First-principles data

formula; symmetry; theory; result
CsAuO; No. 139; hybrid DFT (HSE06); "unit-cell volume 662.8 Å³; number of formula units Z 8"
SmPd2Si; No. 62; DFT (r2SCAN); unit cell volume (16 atoms) 289.1 Å³
Hf2ZrTiO8; No. 6; DFT (PBEsol); "unit cell volume 133.0 Å³; number of atoms in the cell 12"
MgZnO2; Pm; MACE-MPA-0 (machine-learned potential); "volume of the conventional unit cell 147.6 Å³; number of atoms in the cell 12; volume per atom 12.30 Å³"